Calculated properties

Calculations on Au3Si (Pm-3m) with r2SCAN yield a volume of the conventional unit cell (4 atoms) of 68.42 Å³ and a volume per atom of 17.11 Å³. Calculations on SrMg(CO3)2 (R-3c) with r2SCAN yield a volume of the conventional unit cell (hexagonal axes) of 688.8 Å³ and a number of formula units Z of 6. Calculations on WC-type molybdenum monophosphide with MACE-MPA-0 (machine-learned potential) yield a conventional cell volume of 28.38 Å³ and a number of formula units Z of 1. With BEEF-vdW, we obtain for TiNbRuAl5 (P4/mmm) a unit-cell volume of 124.5 Å³ and a number of formula units Z of 1. Calculations on HoCoFeCl7 (C2) with r2SCAN+U+rVV10 yield a conventional cell volume (Z = 4) of 895.6 Å³ and a volume per atom of 22.39 Å³. With r2SCAN, we obtain for YCoSi (P4/nmm) a unit-cell volume of 105.2 Å³ and a number of atoms in the cell of 6. With PBE, we obtain for CdS (P63mc) a unit-cell volume (Z = 6) of 310.9 Å³ and a volume per atom of 25.91 Å³. Calculations on MgPd5Cd2 (I4/mmm) with PET-MAD-S 1.6 (machine-learned potential) yield a unit cell volume (Z = 2) of 257.9 Å³. Calculations on W3MoS7Se (P3m1) with MACE-MPA-0+D3(BJ) (machine-learned potential) yield a unit cell volume of 218.0 Å³ and a number of atoms in the cell of 12. With SevenNet-l3i5 (machine-learned potential), we obtain for ZnIr2Sn2 (C2/m) a unit cell volume of 187.3 Å³ and a number of formula units Z of 2. With r2SCAN, we obtain for HfMnAl (Imma) a cell volume of 200.2 Å³ and a number of formula units Z of 4. With PBEsol, we obtain for Ga3B3As4Bi2 (P3m1) a cell volume V (Z = 1) of 244.7 Å³. Calculations on YbCd6 (I23) with LDA yield a unit cell volume (168 atoms) of 3489 Å³. Calculations on Ti7SnO (P3m1) with r2SCAN yield a volume of the unit cell (Z = 1) of 143.1 Å³ and a volume per atom of 15.90 Å³. With r2SCAN+U, we obtain for RbFeF3 (Cmmm) a unit cell volume (Z = 2) of 145.2 Å³ and a volume per atom of 14.52 Å³. With r2SCAN-L, we obtain for ZrTaV2Ge2 (P4mm) a cell volume V (6 atoms) of 96.25 Å³ and a volume per atom of 16.04 Å³. With PET-OMAD-S+D3(BJ) (machine-learned potential), we obtain for In6As3SbP2 (P31m) a unit cell volume (12 atoms) of 327.2 Å³. Calculations on RbUF6 (R-3) with PBEsol yield a volume of the unit cell (hexagonal axes) of 431.9 Å³ and a number of atoms in the cell of 24. Calculations on Sn3GeSi2 (P-1) with r2SCAN yield a volume of the conventional unit cell (12 atoms) of 329.1 Å³. With PBE, we obtain for Ta2ReRuSb2 (I-42d) a unit cell volume (Z = 4) of 485.5 Å³. With r2SCAN, we obtain for ScSi2O6 (P-1) a unit cell volume of 871.2 Å³ and a number of atoms in the cell of 72. With r2SCAN, we obtain for Rb2PbZnO4 (I-4) a unit cell volume of 294.2 Å³ and a number of formula units Z of 2. Calculations on Ag2LaInSi (I4mm) with r2SCAN yield a unit cell volume of 221.3 Å³, a number of formula units Z of 2 and a volume per atom of 22.13 Å³. Calculations on Ta3RhGe2C (F-43m) with r2SCAN yield a conventional cell volume of 1632 Å³ and a number of formula units Z of 16. With r2SCAN+rVV10, we obtain for KHgSb (P63/mmc) a unit cell volume (Z = 2) of 200.2 Å³. With PBE, we obtain for 4H-carborundum (P63mc) a unit cell volume of 83.92 Å³ and a number of atoms in the cell of 8. With PBEsol, we obtain for CoIr3Ni2Si3 (P3m1) a unit cell volume of 121.1 Å³ and a number of atoms in the cell of 9. Calculations on Pb3CdSe4 (I4/mmm) with PBEsol yield a volume of the unit cell of 429.2 Å³ and a number of formula units Z of 2. Calculations on AcCuF6 (R-3m) with SevenNet-l3i5+D3(BJ) (machine-learned potential) (remark: not the ground state) yield a conventional cell volume (hexagonal axes, 24 atoms) of 300.1 Å³. Calculations on ordered CuS0.5Te0.5 (P4mm) with PBE+D3(BJ) yield a conventional cell volume of 73.28 Å³ and a number of atoms in the cell of 4. With rev-vdW-DF2, we obtain for Ta5WN6 (Pmm2) a cell volume of 127.6 Å³ and a number of formula units Z of 1. Calculations on Ta2NbC3 (I4/mmm) with PET-MAD-S 1.6 (machine-learned potential) yield a cell volume V (12 atoms) of 134.0 Å³.